Computed values

Within r²SCAN shifted to the HSE06 gap + spin-orbit coupling, B6O16Pb3Si2 [P-1] is found to have a refractive index at 589 nm (at 14° from b) of 1.91, a refractive index at 589 nm (at 47° from c) of 1.93 and a refractive index at 589 nm (at 31° from a) of 1.94.
Within r2SCAN, NbCo2B2 [I4/mmm] is found to have an elastic constant (C11) of 498 GPa, an elastic constant (C12) of 219 GPa, an elastic constant (C13) of 184 GPa, an elastic constant (C33) of 532 GPa, an elastic constant (C44) of 211 GPa and an elastic constant (C66) of 250 GPa.
ullmannite-type PdSSb was studied in r2SCAN, where its interband ε2 (0.5 eV) equals 67, its interband ε2 (0.75 eV) equals 41, its interband ε2 (1 eV) equals 15, its interband ε2 (1.25 eV) equals 21, its interband ε2 (1.5 eV) equals 20 and its interband ε2 (2 eV) equals 14.
Hf2Ni3Si4 [P-3m1] was studied in r2SCAN, where its volume equals 15 Å³ per atom.
Within r²SCAN+U shifted to the HSE06 gap, Fe3O24P6SbV2 [R3] is found to have a refractive index at 589 nm (across c) of 1.79 and a refractive index at 589 nm (along c) of 1.74.
Within HSE06, LiMgAsO4 [Pnma] is found to have a theoretical band gap of 5.8 eV.
Within r2SCAN, the (010) IrO4Rb4 surface [C2/m] (film 12.9 angstroms in thickness) (remark: doubtful: two programs disagree under PBEsol) is found to have a magnetic moment of 0.3 μB per atom.
Within r²SCAN+U, a neutral titanium vacancy defect in O5Ti4 [I4/m] (Ti-rich chemical potentials) is found to have a change of net moment of 2 μB.
A magnesium antisite on the zinc site in ordered Mg0.25Cd0.5Zn0.25O [Imma] (under the most favorable growth conditions for the defect) was studied in r²SCAN with HSE06 band edges (remark: Its formation energy is below zero at every Fermi level, so either the crystal takes up this defect in bulk, or a competing phase that would limit it isn't listed), where its formation energy with Fermi level at valence band top (charge +2) equals 0.71 eV and its formation energy with Fermi level at valence band top (charge 0) equals -0.22 eV.
Within r2SCAN, ordered Ba0.5Sr0.5AlSi [P-3m1] is found to have a mean Bader charge (Ba) of 1.13 e, a mean Bader charge (Sr) of 1.34 e, a mean Bader charge (Al) of 1.17 e and a mean Bader charge (Si) of -2.41 e.
Within r2SCAN, BaCa2O3 [P1] is found to have a formation energy of -3.0 eV per atom.
Interstitial F in CaInF5 [C2/c] was studied in r²SCAN with HSE06 band edges, where its unpaired electrons (charge +1) equals 0.00, its unpaired electrons (charge 0) equals 1 and its unpaired electrons (charge -1) equals 0.00.
Rb2Zn3PtF12 [R-3m] was studied in r2SCAN, where its hole mass (in the ab plane) equals 1.1 m_e.
Within r²SCAN+U, B2Co4O25S6 [P-1] is found to have an electrons per atom (filled shells, O 2p) of 4.9 and a band centre from the valence band top (filled shells, O 2p) of -3.72 eV.
Within r2SCAN, Ca3MgS8Y3 [R-3m] is found to have an absorption of a small sphere in water (400 to 700 nm) of 1.0 μm²/μm³ and an absorption of a small sphere in water (700 to 1350 nm) of 6.7 μm²/μm³.
Cl6PbRbRh [P312] was studied in HSE06, where its theoretical least direct gap equals 3.03 eV, its theoretical band gap with spin-orbit coupling equals 2.87 eV and its theoretical least direct gap with spin-orbit coupling equals 2.99 eV.
Within HSE06, Cd3Ga2Te6 [C2] is found to have a formation energy of -0.5 eV per atom.
PdRhSe3 [R-3] was studied in optB88-vdW, where its density of states within about 0.2 eV of the Fermi level equals 0.609 states/eV per atom.
Br8Ca2MnNa [P2/m] was studied in r²SCAN+U+rVV10, where its nearest neighbours (Mn–Br) equals 2.50 Å, its nearest neighbours (Ca–Br) equals 2.84 Å and its nearest neighbours (Na–Br) equals 2.88 Å.
Within TM, Cu2In3Ti3 [P-62m] is found to have a magnetic moment of 0.1 μB per atom.
Within HSE06+D3, lead incorporated on the tin sublattice (site 3 of 3) in S8Sn3Zr [P3m1] (11.1% Pb-doped) is found to have a theoretical widest gap near the Fermi level of 1.623 eV and a theoretical gap between filled and empty levels of 1.623 eV.
PdCoO2 (0001) [R-3m] grown on Zr (0001) [P63/mmc] was studied in r²SCAN+rVV10, where its work of separation equals 6.00 J/m², its shortest distance across equals 2.47 Å and its contact potential equals 0.18 eV.
Within r2SCAN, Ca2InPd5Zn2 [P4/mbm] is found to have a states at the Fermi level per eV per atom of its element (Ca 3d) of 0.20, a states at the Fermi level per eV per atom of its element (Pd 4d) of 0.16, a states at the Fermi level per eV per atom of its element (Zn 3d) of 0.006, a states at the Fermi level per eV per atom of its element (In 5s) of 0.074 and a states at the Fermi level per eV per atom of its element (In 5p) of 0.64.
B8TiY3 [P6/mmm] was studied in r2SCAN, where its formation energy equals -0.7 eV per atom.